SeCl$_4$ (selenium(IV) chloride) (space group C2/c) by HSEsol => conventional cell volume (80 atoms) 2464 Å³
SrCdF4 (space group P4/nmm) by GGA-PBEsol => conventional cell volume 172.3 Å³, number of formula units Z 2
Zr$_4$Ga$_3$Si$_5$ (space group Cm) by HSE => conventional cell volume 412.5 Å³, number of atoms in the cell 24
Li$_2$AgAlP$_2$ (space group P$\bar{4}$m2) by r²SCAN => conventional cell volume 98.28 Å³, number of formula units Z 1, volume per atom 16.38 Å³
Hf$_2$NbInC (space group P4/mmm) by SG4 => conventional cell volume (Z = 1) 86.21 Å³, volume per atom 17.24 Å³
WNi$_2$Pd$_6$ (space group C2/m) by r²SCAN => conventional cell volume (18 atoms) 252.7 Å³, volume per atom 14.04 Å³
LiSc$_2$NiC$_4$ (space group Immm) by r²SCAN => conventional cell volume 169.9 Å³, number of formula units Z 2
SrMnO3 (space group C2221) by SevenNet-0 (machine-learned potential) (remark: not the ground state) => conventional cell volume 492.6 Å³, number of formula units Z 8, volume per atom 12.32 Å³
LaPtGeSi2 (space group P4/nmm) by GGA-PBEsol => conventional cell volume 184.6 Å³, number of atoms in the cell 10
Ge2H8NO2P (space group P21/c) by r2SCAN+D3(BJ)-ATM => conventional cell volume (56 atoms) 669.5 Å³
thortveitite-type dimagnesium diphosphate by GGA-PBE => conventional cell volume 243.1 Å³, number of formula units Z 2
NiCu$_3$ (space group R$\bar{3}$m) by LDA => conventional cell volume (hexagonal axes) 127.4 Å³, number of atoms in the cell 12, volume per atom 10.62 Å³
Ti2C (space group P-62m) by MACE-MPA-0 (machine-learned potential) => conventional cell volume (Z = 3) 102.8 Å³
TiSn$_3$S$_4$Se$_4$ (space group C2/m) by PET-OMat-S (machine-learned potential) => conventional cell volume (Z = 2) 604.3 Å³
L12 Cu$_3$Au (space group Pm$\bar{3}$m) by optB86b-vdW => conventional cell volume (Z = 1) 52.76 Å³, volume per atom 13.19 Å³
Mn$_2$Rh$_2$BiSb (space group P$\bar{4}$m2) by r2SCAN+rVV10 => conventional cell volume (6 atoms) 116.4 Å³, volume per atom 19.41 Å³